DFT (r2SCAN) gives Ba2Ni2Sn2N (C2/m) a modulus of elasticity in shear of 22.5 GPa, an E-modulus of 58.2 GPa, a Poisson's ratio of 0.30, a ρ_calc of 6.24 g/cm3, a bulk modulus of 44.6 GPa and an elastic anisotropy index Aᵁ of 0.73.
r2SCAN+D3(BJ)-ATM gives Hf2Nb2WC5 (R3m) a DOS near EF (about ±0.4 eV) of 0.270 states/eV per atom.
r2SCAN+U gives NiAl2TeO6 (C2/c) a Pugh's ductility index (B/G) of 1.98, a longitudinal elastic wave velocity (vl) of 6.44 km/s, a shear sound velocity of 3.54 km/s, a Debye-averaged speed of sound of 3.95 km/s, a Debye characteristic temperature of 522 K and a glass limit of κ_lat of 1.5 W/m·K.
DFT (r2SCAN) predicts that RbIn31 (I4/mmm) has a theoretical Eg of 0.00 eV.
DFT (r2SCAN) predicts that Pt6ZnSb (Fm-3m) has a bulk modulus B0 of 224 GPa.
DFT (r2SCAN) gives Zr6CCl14 (Cmce) a second-order elastic constant C11 of 55.0 GPa, a second-order elastic constant C12 of 8.1 GPa, a second-order elastic constant C13 of 17.9 GPa, a second-order elastic constant C22 of 36.5 GPa, a second-order elastic constant C23 of 17.5 GPa and a second-order elastic constant C33 of 43.0 GPa.
DFT (r2SCAN) gives HfTi2Ni3PdAs4 (Pm) a Hf 5d PDOS at EF (states/eV/Hf atom) of 0.20, a Ti 3d PDOS at EF (states/eV/Ti atom) of 0.39, a Ni 3d PDOS at EF (states/eV/Ni atom) of 0.17, a Pd 4d PDOS at EF (states/eV/Pd atom) of 0.071, an As 4s PDOS at EF (states/eV/As atom) of 0.004 and an As 4p PDOS at EF (states/eV/As atom) of 0.063.
DFT (r2SCAN) gives Ba3Y4O9 (R3) (window: 620 700) a frequency of the most intense Raman mode in the 620–700 cm⁻¹ range of 656 1/cm, a Raman efficiency of the most intense line between 620 and 700 cm⁻¹ of 0.1 10⁻⁹ per cm and steradian, a total Raman efficiency S_tot in the 620–700 cm⁻¹ window without LO lines of 0.1 10⁻⁹ per cm and steradian, a fraction of the full spectrum's integrated Raman intensity due to the strongest line from 620 to 700 cm⁻¹ of 0.00 % and a highest zone-centre vibrational wavenumber excluding the longitudinal-optical (LO) shift of 656 1/cm.
hybrid DFT (HSE06) predicts that Pb4SSe2Te (R3m) (ordered R3m structure with 20% unlike-atom pairs) has a V/N of 29.9 A^3/atom.
DFT (r2SCAN) gives Rh4Pt (Immm) a ħω_p (intraband, unscreened) of 8.82 eV, a lowest of the three principal unscreened plasma energies of 8.43 eV, a lowest bulk plasmon energy of 8.71 eV, a Q_LSP (−ε′/ε″) at 633 nm of 1.2, a solar absorptance αs (opaque) of 16 % and a daylight transmittance of a 10 nm film of 11 %.
DFT (r2SCAN) gives Ir6InB5 (C2/m) a B 2p orbital occupancy per atom of 2.5 and a centroid of the occupied B 2p PDOS (EF = 0) of -5.34 eV.
DFT (r2SCAN) gives Fe2RhPd9 (P4/mmm) a magnetization M of 0.93 μ_B/atom.